First-principles data

r²SCAN predicts that tetragonal Ga3InAu2 in P-4m2 has a convex hull distance ΔE_hull of 23 meV atom⁻¹, a cohesion energy of 3.18 eV per atom, a D(EF) of 0.30 per eV per atom, a γ_band of 4.20 mJ/(mol K²), a ρ_calc of 9.83 g cm⁻³ and an E_form (SOC) of -0.247 eV per atom.

r²SCAN predicts that hexagonal ZnCuY in P-6m2 has a convex hull distance ΔE_hull of 21 meV atom⁻¹, a cohesion energy of 3.49 eV per atom, a D(EF) of 0.74 per eV per atom, a γ_band of 5.25 mJ/(mol K²) and a ρ_calc of 6.28 g cm⁻³.

r²SCAN gives orthorhombic Zn3Cu in Pmm2 a convex hull distance ΔE_hull of 15 meV atom⁻¹, a cohesion energy of 2.15 eV per atom, a D(EF) of 0.21 per eV per atom, a γ_band of 1.96 mJ/(mol K²) and a ρ_calc of 8.19 g cm⁻³.

r²SCAN gives orthorhombic GaScLa in Pnma a convex hull distance ΔE_hull of 0.0 meV atom⁻¹, a cohesion energy of 4.14 eV per atom, a D(EF) of 0.14 per eV per atom, a γ_band of 0.96 mJ/(mol K²) and a ρ_calc of 5.37 g cm⁻³.